| Compound | Symmetry | Functional | Lowest Γ-point phonon frequency excluding acoustic modes (imaginary reported as negative) [1/cm] |
|---|---|---|---|
| Co2NiAg | P2_1/m | EAM (force field) | 53.43 |